Calculated properties

r²SCAN gives monoclinic CuTaO₃ (C2/m, No. 12) a 46 component of the elastic stiffness tensor in Voigt notation of -7.7 GPa. r²SCAN gives K2Li2HfSe4 (C2/m) a 44 component of the elastic stiffness tensor in Voigt notation of 13.8 GPa, a 55 component of the elastic stiffness tensor in Voigt notation of 18.0 GPa, a 66 component of the elastic stiffness tensor in Voigt notation of 28.2 GPa, a 15 component of the elastic stiffness tensor in Voigt notation of 2.0 GPa, a 25 component of the elastic stiffness tensor in Voigt notation of 0.9 GPa and a 35 component of the elastic stiffness tensor in Voigt notation of 2.5 GPa. r²SCAN+rVV10 predicts that triclinic C₁₀H₁₈AgN₃O₆ (P1̄, No. 2) has a 45 component of the elastic stiffness tensor in Voigt notation of 2.6 GPa, a 46 component of the elastic stiffness tensor in Voigt notation of 2.1 GPa and a 56 component of the elastic stiffness tensor in Voigt notation of 4.4 GPa. r²SCAN+rVV10 predicts that monoclinic C₂H₆Br₂SSe (P2₁/c, No. 14) has a 11 component of the elastic stiffness tensor in Voigt notation of 23.6 GPa, a 12 component of the elastic stiffness tensor in Voigt notation of 8.7 GPa, a 13 component of the elastic stiffness tensor in Voigt notation of 9.1 GPa, a 22 component of the elastic stiffness tensor in Voigt notation of 21.8 GPa, a 23 component of the elastic stiffness tensor in Voigt notation of 7.6 GPa and a 33 component of the elastic stiffness tensor in Voigt notation of 15.5 GPa. r²SCAN+U predicts that monoclinic CaLaFeVO₆ (Pc, No. 7) has a 11 component of the elastic stiffness tensor in Voigt notation of 312 GPa, a 12 component of the elastic stiffness tensor in Voigt notation of 129 GPa, a 13 component of the elastic stiffness tensor in Voigt notation of 128 GPa, a 22 component of the elastic stiffness tensor in Voigt notation of 279 GPa, a 23 component of the elastic stiffness tensor in Voigt notation of 115 GPa and a 33 component of the elastic stiffness tensor in Voigt notation of 313 GPa. r²SCAN+rVV10 gives C2H16N4O18P2U2 (P-1) a 11 component of the elastic stiffness tensor in Voigt notation of 115 GPa, a 12 component of the elastic stiffness tensor in Voigt notation of 17.8 GPa, a 13 component of the elastic stiffness tensor in Voigt notation of 17.1 GPa, a 22 component of the elastic stiffness tensor in Voigt notation of 36.7 GPa, a 23 component of the elastic stiffness tensor in Voigt notation of 17.1 GPa and a 33 component of the elastic stiffness tensor in Voigt notation of 38.6 GPa. r²SCAN predicts that orthorhombic CaNbO₂N (Pmc2₁, No. 26) has a 44 component of the elastic stiffness tensor in Voigt notation of 55.7 GPa, a 55 component of the elastic stiffness tensor in Voigt notation of 101 GPa and a 66 component of the elastic stiffness tensor in Voigt notation of 95.2 GPa. r²SCAN+U predicts that CrV2O6 (Pc) has a 11 component of the elastic stiffness tensor in Voigt notation of 234 GPa, a 12 component of the elastic stiffness tensor in Voigt notation of 134 GPa, a 13 component of the elastic stiffness tensor in Voigt notation of 119 GPa, a 22 component of the elastic stiffness tensor in Voigt notation of 224 GPa, a 23 component of the elastic stiffness tensor in Voigt notation of 116 GPa and a 33 component of the elastic stiffness tensor in Voigt notation of 388 GPa.